Within r²SCAN, Cs2Y2(SeO5)(SeO4)2 [C2/c, monoclinic] is found to have an energy of formation of -1.78 eV/atom.
ThRhGeSi2 [I4mm, tetragonal] was studied in r²SCAN, where its energy of formation equals -0.77 eV/atom.
Cu4SeCl4 [I-4, tetragonal] was studied in r2SCAN+rVV10, where its energy of formation equals -0.59 eV/atom.
Within r2SCAN+rVV10, RbAuC4 [R-3m, rhombohedral] is found to have an energy of formation of -0.11 eV/atom.
Within r²SCAN, MgCd2MoO6 [C2/m, monoclinic] is found to have an energy of formation of -1.94 eV/atom.
Within MACE-MPA-0 (machine-learned potential), TiAlCu2 [P4mm] is found to have an energy of formation of -0.21 eV/atom.
NaFeF6 [P4_2nm, tetragonal] was studied in r2SCAN+U, where its energy of formation equals -2.17 eV/atom.
Within r²SCAN, MgMn3Rh4Te4 [P-4m2] is found to have an energy of formation of -0.49 eV/atom.
Zr4RhCu [P4/nbm, tetragonal] was studied in r²SCAN, where its energy of formation equals -0.38 eV/atom.
Within r2SCAN+rVV10, KYZrS4 [Pmma, orthorhombic] is found to have an energy of formation of -2.03 eV/atom.
Within r2SCAN+rVV10, MgTi2SnO6 [P-3, trigonal] is found to have an energy of formation of -2.93 eV/atom.
Within r²SCAN, L12 NbRu3 [Pm-3m] is found to have an energy of formation of -0.15 eV/atom.
Within r2SCAN+rVV10, Cs3Sb2I6Cl3 [P3m1, trigonal] is found to have an energy of formation of -1.24 eV/atom.
Within PBEsol, TiMoC [I-4m2] is found to have an energy of formation of -0.45 eV/atom.
K2LiBi [P6_3/mmc, hexagonal] was studied in HSE06+D3, where its energy of formation equals -0.51 eV/atom.
Within r²SCAN, SrAlGeH [P3m1, trigonal] is found to have an energy of formation of -0.61 eV/atom.